r²SCAN run on AuGeS [No. 31], at T = 300 K (remark: metallic, and in good metals electrons carry most of the heat; the lattice part leaves out scattering by electrons, so may be too high) finished: lattice thermal conductivity (a) = 3.4 W/(m K), lattice thermal conductivity (b) = 2.4 W/(m K), lattice thermal conductivity (c) = 3.8 W/(m K)
r²SCAN run on copper chromium diselenide [No. 160], at T = 300 K finished: lattice thermal conductivity = 2.9 W/(m K), isotopically pure lattice thermal conductivity = 2.9 W/(m K), lattice thermal conductivity in 100 nm grains = 1.8 W/(m K), lattice thermal diffusivity = 1.4 mm²/s, isochoric heat capacity = 2.05 MJ/(m³ K), heat capacity weighted anharmonic linewidth percent of frequency = 4.9
r²SCAN run on Mg2Sn3O8 [No. 186], at T = 600 K finished: lattice thermal conductivity = 5.6 W/(m K), isotopically pure lattice thermal conductivity = 5.6 W/(m K), lattice thermal conductivity in 100 nm grains = 3.9 W/(m K), lattice thermal diffusivity = 1.8 mm²/s, isochoric heat capacity = 3.15 MJ/(m³ K), heat capacity weighted anharmonic linewidth percent of frequency = 2.9
r²SCAN run on Li5ReN4 [No. 59], at T = 300 K finished: lattice thermal conductivity (a) = 9.1 W/(m K), lattice thermal conductivity (b) = 7.8 W/(m K), lattice thermal conductivity (c) = 8.4 W/(m K)
r²SCAN+U run on Al4Cr2O9 [No. 165], at T = 600 K finished: lattice thermal conductivity = 12 W/(m K), isotopically pure lattice thermal conductivity = 12 W/(m K), lattice thermal conductivity in 100 nm grains = 8.4 W/(m K), lattice thermal diffusivity = 2.9 mm²/s, isochoric heat capacity = 4.14 MJ/(m³ K), heat capacity weighted anharmonic linewidth percent of frequency = 1.6
r²SCAN run on Ca2YbRuO6 [No. 14], at T = 600 K finished: lattice thermal conductivity (a) = 2.1 W/(m K), lattice thermal conductivity (b) = 2.0 W/(m K), lattice thermal conductivity (c) = 2.1 W/(m K)
r²SCAN+U+rVV10 run on CoTeO4 [No. 10], at T = 300 K finished: lattice thermal conductivity (a) = 3.9 W/(m K), lattice thermal conductivity (b) = 30 W/(m K), lattice thermal conductivity (c) = 12 W/(m K)
r²SCAN run on CoSnS [P21/c], at 600 K finished: lattice thermal conductivity = 5.8 W/(m K), isotopically pure lattice thermal conductivity = 5.8 W/(m K), lattice thermal conductivity in 100 nm grains = 3.3 W/(m K), lattice thermal diffusivity = 2.4 mm²/s, isochoric heat capacity = 2.44 MJ/(m³ K), heat capacity weighted anharmonic linewidth percent of frequency = 1.8
r²SCAN run on Bi3Ga5O12 [No. 230], at T = 300 K finished: lattice thermal conductivity = 1.5 W/(m K), isotopically pure lattice thermal conductivity = 1.5 W/(m K), lattice thermal conductivity in 100 nm grains = 1.3 W/(m K), lattice thermal diffusivity = 0.56 mm²/s, isochoric heat capacity = 2.68 MJ/(m³ K), heat capacity weighted anharmonic linewidth percent of frequency = 5.7
r²SCAN run on BeGeN2 [I-42d], at 300 K finished: lattice thermal conductivity = 79 W/(m K), isotopically pure lattice thermal conductivity = 95 W/(m K), lattice thermal conductivity in 100 nm grains = 25 W/(m K), lattice thermal diffusivity = 30 mm²/s, isochoric heat capacity = 2.63 MJ/(m³ K), heat capacity weighted anharmonic linewidth percent of frequency = 0.23
r²SCAN+rVV10 run on K2SnAs2S6 [No. 147], at T = 300 K finished: lattice thermal conductivity = 1.6 W/(m K), isotopically pure lattice thermal conductivity = 1.6 W/(m K), lattice thermal conductivity in 100 nm grains = 1.3 W/(m K), lattice thermal diffusivity = 1.1 mm²/s, isochoric heat capacity = 1.51 MJ/(m³ K), heat capacity weighted anharmonic linewidth percent of frequency = 3.2
r²SCAN+U run on NiCrO4·H2O [No. 15], at T = 300 K finished: lattice thermal conductivity (a) = 4.0 W/(m K), lattice thermal conductivity (b) = 3.8 W/(m K), lattice thermal conductivity (c) = 2.8 W/(m K)